Computed values

YNbSn (P4/nmm) / DFT (r2SCAN) / imaginary part of the interband dielectric function at 3 eV: 13 / imaginary part of the interband dielectric function at 5 eV: 6.5
BaPt5Si2 (Immm) / DFT (r2SCAN) / imaginary part of the interband dielectric function at 3 eV: 11 / imaginary part of the interband dielectric function at 5 eV: 6.2
Ba3Ag4Bi4 (Immm) / r²SCAN+rVV10 / imaginary part of the interband dielectric function at 3 eV: 15 / imaginary part of the interband dielectric function at 5 eV: 5.7
Ag5InSn (P4/mmm) / DFT (r2SCAN) / imaginary part of the interband dielectric function at 0.5 eV: 57 / imaginary part of the interband dielectric function at 0.75 eV: 37 / imaginary part of the interband dielectric function at 1 eV: 25 / imaginary part of the interband dielectric function at 1.25 eV: 11 / imaginary part of the interband dielectric function at 1.5 eV: 6.6 / imaginary part of the interband dielectric function at 2 eV: 8.6
La4P3Cl (Cmmm) / r²SCAN+rVV10 / imaginary part of the interband dielectric function at 3 eV: 5.5 / imaginary part of the interband dielectric function at 5 eV: 6.8
Ca2Pt2Al3 (C2/m) / DFT (r2SCAN) / imaginary part of the interband dielectric function at 3 eV: 8.2 / imaginary part of the interband dielectric function at 5 eV: 6.3
Ca2MgAl3 (R-3m) / DFT (r2SCAN) / imaginary part of the interband dielectric function at 0.5 eV: 38 / imaginary part of the interband dielectric function at 0.75 eV: 39 / imaginary part of the interband dielectric function at 1 eV: 29 / imaginary part of the interband dielectric function at 1.25 eV: 23 / imaginary part of the interband dielectric function at 1.5 eV: 16 / imaginary part of the interband dielectric function at 2 eV: 17
Ag6Zn4Al (Cmcm) / DFT (r2SCAN) / imaginary part of the interband dielectric function at 0.5 eV: 51 / imaginary part of the interband dielectric function at 0.75 eV: 24 / imaginary part of the interband dielectric function at 1 eV: 29 / imaginary part of the interband dielectric function at 1.25 eV: 27 / imaginary part of the interband dielectric function at 1.5 eV: 33 / imaginary part of the interband dielectric function at 2 eV: 15
Pd2Zn (P2/m) / DFT (r2SCAN) / imaginary part of the interband dielectric function at 3 eV: 10 / imaginary part of the interband dielectric function at 5 eV: 5.5
Ca2ZnAl6 (C2/m) / DFT (r2SCAN) / imaginary part of the interband dielectric function at 0.5 eV: 83 / imaginary part of the interband dielectric function at 0.75 eV: 59 / imaginary part of the interband dielectric function at 1 eV: 47 / imaginary part of the interband dielectric function at 1.25 eV: 42 / imaginary part of the interband dielectric function at 1.5 eV: 36 / imaginary part of the interband dielectric function at 2 eV: 31
Sc2SiSb (Cmcm) / DFT (r2SCAN) / imaginary part of the interband dielectric function at 3 eV: 13 / imaginary part of the interband dielectric function at 5 eV: 9.2
MgSn4 (I4/mmm) / DFT (r2SCAN) / imaginary part of the interband dielectric function at 3 eV: 19 / imaginary part of the interband dielectric function at 5 eV: 4.3